DFT results

Compound; Symmetry; Method; Remark; Result
cubic BiCl6Cs2Li; No. 225; DFT (PBEsol); -; conventional cell volume (Z = 4) 1154 Å³
monoclinic Au2CdO4Sn; No. 10; r²SCAN+rVV10; -; "cell volume V (8 atoms) 117.2 Å³; volume per atom 14.65 Å³"
orthorhombic AlCoGa2Ir2Ti3; No. 38; DFT (PBEsol); -; "unit cell volume 256.5 Å³; number of formula units Z 2; volume per atom 14.25 Å³"
monoclinic Na2SSbScSe3; No. 6; DFT (PBEsol); -; "volume of the unit cell (8 atoms) 186.1 Å³; volume per atom 23.26 Å³"
monoclinic selenium(IV) fluoride; No. 4; r²SCAN+D3(BJ); doubtful: it relaxed to a cell whose proportions differ from the given one's by over 8%; volume of the unit cell (Z = 2) 161.9 Å³
Rh5AsP2; I4/mmm; DFT (r2SCAN); -; "cell volume V 499.8 Å³; number of atoms in the cell 32"
rhombohedral AlCTi2; No. 160; DFT (r2SCAN); -; "volume of the unit cell (hexagonal axes) 166.3 Å³; number of formula units Z 3; volume per atom 13.86 Å³"
monoclinic TaV5; No. 10; hybrid DFT (HSE06); doubtful: it relaxed to a cell whose proportions differ from the given one's by over 8%; "volume of the unit cell 83.89 Å³; number of atoms in the cell 6"